At the PBEsol+DMFT level, LaRuGeSi (P21/m) shows an electronic heat capacity coefficient γ of 4.036 mJ/(mol K²).
According to r²SCAN, orthorhombic Sr$_{6}$MgIn$_{5}$ (Immm, no. 71) has an energy above hull of 26 meV/atom, a cohesive energy of 2.51 eV/atom, a states at Fermi level of 0.49 per eV per atom, an unenhanced Sommerfeld coefficient of 13.8 mJ/(mol K²) and a density of 4.61 g/cm³.
At the PBEsol level, orthorhombic Sc$_{3}$Al$_{2}$N$_{5}$ (Immm, no. 71) shows a lowest optical phonon at the zone centre (negative if imaginary) of 142.4 cm⁻¹, a mean linear thermal expansion coefficient at 300 K of 8.767 10⁻⁶/K, a mean Grüneisen parameter at 300 K of 1.986, a heat capacity at constant pressure at 300 K of 184.8 J/(mol K) and an entropy at 298.15 K of 144.6 J/(mol K).
According to r2SCAN+rVV10, monoclinic Ba$_{12}$InC$_{18}$H$_{4}$ (C2/m, no. 12) has an energy above hull of 183 meV/atom, a cohesive energy of 5.15 eV/atom, a states at Fermi level of 0.16 per eV per atom, an unenhanced Sommerfeld coefficient of 13.3 mJ/(mol K²) and a density of 4.43 g/cm³.
According to PBEsol+DMFT, the (100) facet of tetragonal VCoPtPd (I-4m2, no. 119) (5.6 Å slab) has an electronic heat capacity coefficient γ of 42.32 mJ/(mol K²).
At the r²SCAN level, rhombohedral bismuth scandate (BiScO$_{3}$) (R3c, no. 161) shows a mean linear thermal expansion coefficient at 300 K of 5.889 10⁻⁶/K, a mean Grüneisen parameter at 300 K of 0.654, a heat capacity at constant pressure at 300 K of 102.60 J/(mol K) and an entropy at 298.15 K of 115.85 J/(mol K).
At the PET-OMAD-S (machine-learned potential) level, tetragonal CSi$_{9}$ (I-4, no. 82) shows a lowest optical phonon at the zone centre (negative if imaginary) of 171.7 cm⁻¹, a mean linear thermal expansion coefficient at 300 K of 2.980 10⁻⁶/K, a mean Grüneisen parameter at 300 K of 0.517, a heat capacity at constant pressure at 300 K of 190.9 J/(mol K) and an entropy at 298.15 K of 176.9 J/(mol K).
At the r²SCAN level, ScHfFeNi (P4mm) shows an energy above hull of 96 meV/atom, a cohesive energy of 5.18 eV/atom, a states at Fermi level of 0.47 per eV per atom, an unenhanced Sommerfeld coefficient of 4.40 mJ/(mol K²), a density of 8.98 g/cm³ and a formation energy with spin-orbit coupling of -0.261 eV/atom.
According to r²SCAN, tetragonal Ni$_{5}$SnP (P4/mmm, no. 123) has an energy above hull of 0.0 meV/atom, a cohesive energy of 4.62 eV/atom, a states at Fermi level of 0.62 per eV per atom, an unenhanced Sommerfeld coefficient of 10.29 mJ/(mol K²), a density of 8.66 g/cm³ and a formation energy with spin-orbit coupling of -0.346 eV/atom.
At the r²SCAN level, PdSb with Ag on 2 of 10 Pd sites shows a volume change on forming from the elements of -9.33 %, a heat of formation of -0.3306 eV/atom and an energy above competing phases of 0.0357 eV/atom.
According to r2SCAN+rVV10, orthorhombic Ag$_{3}$TaSe$_{2}$S$_{2}$ (Cmm2, no. 35) has an isochoric heat capacity (50 K) of 78.4 J/(mol K), an isochoric heat capacity (100 K) of 131.2 J/(mol K), an isochoric heat capacity (200 K) of 173.6 J/(mol K), an isochoric heat capacity (298 K) of 187.2 J/(mol K), an isochoric heat capacity (600 K) of 196.0 J/(mol K) and an isochoric heat capacity (1000 K) of 198.4 J/(mol K).
According to r²SCAN, orthorhombic Mg$_{5}$Pd$_{6}$As (Cmmm, no. 65) has an energy above hull of 36 meV/atom, a cohesive energy of 3.65 eV/atom, a states at Fermi level of 0.36 per eV per atom, an unenhanced Sommerfeld coefficient of 10.2 mJ/(mol K²) and a density of 7.39 g/cm³.
According to PBEsol+DMFT, orthorhombic Mn$_{2}$Co$_{2}$HfZrSi$_{4}$ (C222, no. 21) has an electronic heat capacity coefficient γ of 19.45 mJ/(mol K²).
According to r²SCAN, tetragonal Ti$_{5}$NbCo$_{4}$ (P4/mmm, no. 123) has an energy above hull of 18 meV/atom, a cohesive energy of 5.18 eV/atom, a states at Fermi level of 0.66 per eV per atom, an unenhanced Sommerfeld coefficient of 15.6 mJ/(mol K²) and a density of 6.64 g/cm³.
According to r²SCAN, monoclinic Hf$_{4}$Cr$_{2}$In$_{5}$ (P2/m, no. 10) has an energy above hull of 88 meV/atom, a cohesive energy of 4.16 eV/atom, a states at Fermi level of 0.35 per eV per atom, an unenhanced Sommerfeld coefficient of 9.1 mJ/(mol K²), a density of 10.08 g/cm³ and a formation energy with spin-orbit coupling of -0.125 eV/atom.
At the PBEsol+DMFT level, tetragonal TaRh$_{2}$Al (I4/mmm, no. 139) shows an electronic heat capacity coefficient γ of 3.828 mJ/(mol K²).
According to r2SCAN, harmonic, orthorhombic Mn$_{2}$CoB$_{2}$ (Cmmm, no. 65) has a vibrational entropy at 298 K by r2SCAN of 84.0 J/(mol K), a highest phonon at Γ without the LO shift by r2SCAN of 837 cm⁻¹, a most imaginary phonon (negative, or 0 if there is none) by r2SCAN of 0 cm⁻¹, a lowest optical phonon at Γ (negative if imaginary) by r2SCAN of 238 cm⁻¹, a mean phonon frequency by r2SCAN of 382 cm⁻¹ and a zero-point energy by r2SCAN of 71.1 meV per atom.
At the r²SCAN level, trigonal CaSnWO$_{6}$ (P-31c, no. 163) shows a vibrational entropy (50 K) of 15.3 J/(mol K), a vibrational entropy (100 K) of 48.6 J/(mol K), a vibrational entropy (200 K) of 118.8 J/(mol K), a vibrational entropy (298 K) of 179.1 J/(mol K), a vibrational entropy (600 K) of 312.3 J/(mol K) and a vibrational entropy (1000 K) of 421.2 J/(mol K).
According to r²SCAN, monoclinic Mg$_{6}$AuZn$_{5}$ (P2/m, no. 10) has an energy above hull of 79 meV/atom, a cohesive energy of 1.92 eV/atom, a states at Fermi level of 0.27 per eV per atom, an unenhanced Sommerfeld coefficient of 7.8 mJ/(mol K²), a density of 5.35 g/cm³ and a formation energy with spin-orbit coupling of -0.172 eV/atom.
At the r²SCAN level, MgPt7Sn2P2 (I4/mmm) shows an energy above hull of 60 meV/atom, a cohesive energy of 5.16 eV/atom, a states at Fermi level of 0.49 per eV per atom, an unenhanced Sommerfeld coefficient of 13.8 mJ/(mol K²), a density of 12.77 g/cm³ and a formation energy with spin-orbit coupling of -0.570 eV/atom.
According to r²SCAN, orthorhombic V$_{9}$GaGe$_{2}$ (Pmmm, no. 47) has an energy above hull of 17 meV/atom, a cohesive energy of 4.72 eV/atom, a states at Fermi level of 1.24 per eV per atom, an unenhanced Sommerfeld coefficient of 35.2 mJ/(mol K²) and a density of 6.93 g/cm³.
At the PBEsol+DMFT level, tetragonal Sc$_{3}$Ru$_{2}$Tl (P4/mmm, no. 123) shows an electronic heat capacity coefficient γ of 7.206 mJ/(mol K²).
According to r2SCAN+rVV10, hexagonal GdNHBr (P6$_{3}$mc, no. 186) has a vibrational entropy (50 K) of 14.0 J/(mol K), a vibrational entropy (100 K) of 38.0 J/(mol K), a vibrational entropy (200 K) of 75.2 J/(mol K), a vibrational entropy (298 K) of 102.8 J/(mol K), a vibrational entropy (600 K) of 159.6 J/(mol K) and a vibrational entropy (1000 K) of 205.2 J/(mol K).
At the PBEsol+DMFT level, orthorhombic Fe$_{5}$Ir$_{7}$ (Cmmm, no. 65) (remark: not the ground state) shows an electronic heat capacity coefficient γ of 115.42 mJ/(mol K²).